Computed values

Formula; Symmetry; Theory; Result
Cu3Ni3Sn2; Pm, No. 6; DFT (PBEsol); "volume of the unit cell (Z = 1) 104.2 Å³; volume per atom 13.03 Å³"
Sr2IrCuIn4; Amm2, No. 38; r2SCAN meta-GGA; cell volume (16 atoms) 388.3 Å³
KBi(CO3)2; C2/c, No. 15; r2SCAN meta-GGA; cell volume V (Z = 4) 567.2 Å³
Sc3S4; R3m, No. 160; vdW-DF-cx; cell volume (hexagonal axes, Z = 3) 416.6 Å³
RhAuPb4; I422, No. 97; DFT (PBEsol); "unit-cell volume 279.3 Å³; number of atoms in the cell 12"
SnSi3; C2, No. 5; DFT (PBE); "cell volume V 342.3 Å³; number of formula units Z 4; volume per atom 21.39 Å³"
LiYAu4; F-43m, No. 216; r2SCAN meta-GGA; "volume of the unit cell 471.1 Å³; number of atoms in the cell 24"
V6RuPd; Pm-3, No. 200; DFT-LDA; "volume of the unit cell 103.3 Å³; number of atoms in the cell 8; volume per atom 12.91 Å³"
CdAl4Sb4S; I-4, No. 82; r2SCAN+rVV10; "unit cell volume 556.6 Å³; number of atoms in the cell 20"
YPO2F2; P-4m2, No. 115; r2SCAN meta-GGA; "volume of the unit cell (Z = 1) 74.95 Å³; volume per atom 12.49 Å³"
UMoC; R-3m, No. 166; r2SCAN meta-GGA; "volume of the conventional unit cell (hexagonal axes) 260.8 Å³; number of atoms in the cell 18; volume per atom 14.49 Å³"
YCu2Sb2; Cmcm, No. 63; r2SCAN meta-GGA; unit cell volume (20 atoms) 411.6 Å³